formula; symmetry; theory; remark; result
fcc Cu; -; rSCAN; -; volume of the unit cell (4 atoms) 45.89 Å³
In2Al5P2As5; R3m; PBE+D3; -; "volume of the unit cell (hexagonal axes) 1006 Å³; number of formula units Z 3"
NiTeSe5; P21/m; r2SCAN+rVV10; -; volume of the unit cell (Z = 6) 1005 Å³
orthorhombic TiSiO2F4; #67; HSE06 hybrid DFT; -; volume of the unit cell (Z = 4) 618.9 Å³
TaMo2Mn; Immm; DFT-LDA; -; "volume of the unit cell 115.5 Å³; number of atoms in the cell 8; volume per atom 14.44 Å³"
cubic NbMn2Al; #225; GGA-PBEsol; -; "volume of the unit cell 208.1 Å³; number of formula units Z 4"
trigonal Ru4S3OCl4; #156; BEEF-vdW; doubtful: it relaxed to a cell whose proportions differ from the given one's by over 8%; volume of the unit cell (12 atoms) 240.7 Å³
hexagonal TaN; #194; DFT-LDA; -; "volume of the unit cell (Z = 2) 41.24 Å³; volume per atom 10.31 Å³"
orthorhombic B3As2Sb; #44; PET-MAD-S 1.6 (machine-learned potential); -; volume of the unit cell (12 atoms) 180.8 Å³
tetragonal Ti2CoAu; #123; optB88-vdW; -; "volume of the unit cell (4 atoms) 60.02 Å³; volume per atom 15.01 Å³"
monoclinic Ba3Sr3Pb2SiGe3; #5; SevenNet-0 (machine-learned potential); -; volume of the unit cell (24 atoms) 836.0 Å³
cubic UIn3; #221; r2SCAN meta-GGA; not the ground state; "volume of the unit cell (4 atoms) 100.3 Å³; volume per atom 25.08 Å³"
orthorhombic-I HfO2; -; GGA-PBEsol; -; "volume of the unit cell 259.6 Å³; number of formula units Z 8"
PdPt3S8; C2/m; GGA-PBEsol; -; "volume of the unit cell (24 atoms) 419.5 Å³; volume per atom 17.48 Å³"
tetragonal Sn3Ge; #115; SevenNet-l3i5 (machine-learned potential); -; volume of the unit cell (4 atoms) 130.3 Å³
cubic Y3AlF12; #229; SevenNet-l3i5 (machine-learned potential); -; "volume of the unit cell 604.8 Å³; number of atoms in the cell 32"
cubic Ru2Ni; #225; GGA-PBEsol; -; "volume of the unit cell 169.0 Å³; number of formula units Z 4"
orthorhombic Mn3Ir5; #65; r2SCAN meta-GGA; -; volume of the unit cell (Z = 2) 220.3 Å³
monoclinic AgAu8Ge2; #12; r2SCAN meta-GGA; -; volume of the unit cell (22 atoms) 401.7 Å³
cubic Na2TeBr6; #225; GGA-PBEsol; -; "volume of the unit cell 1156 Å³; number of atoms in the cell 36"
cubic BaSeO4; #216; revPBE+D3(BJ); -; "volume of the unit cell 460.4 Å³; number of formula units Z 4"
orthorhombic NiSi; #59; r2SCAN meta-GGA; -; "volume of the unit cell 45.34 Å³; number of formula units Z 2"
orthorhombic Sr4Fe2Ti2O11; #65; r2SCAN+U; -; "volume of the unit cell 473.9 Å³; number of formula units Z 2; volume per atom 12.47 Å³"
tetragonal Tl2AlGaSe4; #121; HSE06 hybrid DFT; -; "volume of the unit cell 428.6 Å³; number of formula units Z 2; volume per atom 26.79 Å³"